Calculations on HgCaCsBr5 (C2/c, no. 15) with r²SCAN+rVV10 yield a cell volume V of 1180 Å³ and a number of atoms in the cell of 32.

Calculations on AgCdPt3 (P2/m, no. 10) with DFT-PBEsol yield a cell volume V of 158.2 Å³, a number of formula units Z of 2 and a volume per atom of 15.82 Å³.

With PET-OMat-S (machine-learned potential), we obtain for TiVW2N2 (C2221) a cell volume V of 285.4 Å³ and a number of atoms in the cell of 24.

Calculations on PbSr3O4 (R3m, no. 160) with DFT-r2SCAN yield a cell volume V (hexagonal axes, Z = 3) of 419.3 Å³ and a volume per atom of 17.47 Å³.

Calculations on Cu2AlGaS4 (I-4) with DFT-r2SCAN yield a cell volume V of 295.6 Å³, a number of atoms in the cell of 16 and a volume per atom of 18.47 Å³.

Calculations on HfTaAl2 (P3m1) with DFT-PBE yield a cell volume V (12 atoms) of 221.6 Å³.

With DFT-r2SCAN, we obtain for In2Pt (Fm-3m, no. 225) a cell volume V of 262.6 Å³ and a number of atoms in the cell of 12.

With r²SCAN+rVV10, we obtain for CNS2F5 (P-1, no. 2) a cell volume V (18 atoms) of 259.6 Å³.

Calculations on Bi4PbSnCd2 (I-4, no. 82) with DFT-HSE06 yield a cell volume V of 622.9 Å³ and a number of formula units Z of 2.

Calculations on TiNb7 (Im-3m) with DFT-r2SCAN yield a cell volume V (16 atoms) of 286.4 Å³ and a volume per atom of 17.90 Å³.

Calculations on C4H4As8 (P21/c, no. 14) with DFT-PBEsol yield a cell volume V of 570.1 Å³ and a number of atoms in the cell of 32.

Calculations on InBNAs (P-6m2, no. 187) with PET-OMat-S+D3(BJ) (machine-learned potential) yield a cell volume V (4 atoms) of 74.09 Å³.